- HfCd3 (I4/mmm): r2SCAN meta-GGA cell volume V 332.1 Å³, number of atoms in the cell 16
- iron (Fm-3m): PET-OMat-S (machine-learned potential) cell volume V (4 atoms) 41.31 Å³, volume per atom 10.33 Å³
- Pb2SO5 (C2/m): r2SCAN+rVV10 cell volume V (32 atoms) 488.5 Å³
- C6H5FN2 (P-1): r2SCAN+D3(BJ) cell volume V 280.5 Å³, number of atoms in the cell 28, volume per atom 10.02 Å³
- Sc3TiRu4 (Im-3m): DFT (PBEsol) cell volume V 246.2 Å³, number of formula units Z 2
- InAl2P3 (Immm): HSE06 hybrid DFT cell volume V (12 atoms) 210.2 Å³, volume per atom 17.52 Å³
- Ca4I5Br3 (Cm): PET-OMat-S (machine-learned potential) cell volume V 954.1 Å³, number of formula units Z 2
- SrCaMnBiO6 (Cm): DFT (PBEsol) cell volume V (20 atoms) 254.0 Å³
- Mg5PdIn4 (P4/mmm): r2SCAN meta-GGA cell volume V (Z = 1) 212.2 Å³, volume per atom 21.22 Å³
- Pt5NiZn4 (P4/mmm): DFT (PBEsol) cell volume V (Z = 1) 137.5 Å³, volume per atom 13.75 Å³
- Fr2AgCl6 (Fm-3m): DFT (PBEsol) cell volume V (36 atoms) 1069 Å³
- In2AlAs2Sb (P3m1): HSE06 hybrid DFT cell volume V (Z = 1) 172.0 Å³